Task: estimate the r2SCAN with HSE06 band edges result for the Zn self-interstitial in magnesium zinc oxide (MgZnO2) (P3m1) (remark: further charges may be stable).
Answer: unpaired electrons (charge +2) 0.00 and unpaired electrons (charge +1) 1

Task: estimate the PET-OMat-S (machine-learned potential) result for Ga4 In2 P3 Sb3 (P3m1) (keeping the In2Ga4As3Sb3 lattice) (remark: without LO-TO splitting).
Answer: highest zone-center phonon 314 cm⁻¹

Task: estimate the r2SCAN+U+rVV10 result for MnGe3Br8 (R-3m).
Answer: magnetic moment 0.00 μB per atom

Q: What does r2SCAN give for YCuGa (P-6m2) (remark: metallic, and in good metals electrons carry most of the heat)?
A: The bulk over shear modulus is 1.68, the longitudinal sound speed is 4.95 km/s, the transverse sound speed is 2.85 km/s, the mean sound speed is 3.17 km/s, the Debye temperature is 352 K and the minimum lattice thermal conductivity is 0.83 W/(m K).